Simulation summary

grumiplucite (HgBi$_2$S$_4$) by PET-OMat-S+D3(BJ) (machine-learned potential) -> unit-cell volume 697.6 Å³, number of formula units Z 4, volume per atom 24.91 Å³
monoclinic Na$_2$LiY$_3$Se$_6$ in C2/m, No. 12 by r²SCAN+rVV10 -> cell volume (Z = 2) 586.3 Å³
In4Al2B2Sb7As in Imm2 by GGA-PBEsol -> unit cell volume 894.4 Å³, number of atoms in the cell 32
cubic NiCd$_3$ in Pm-3m, No. 221 by PET-OMat-S (machine-learned potential) -> cell volume V (4 atoms) 72.81 Å³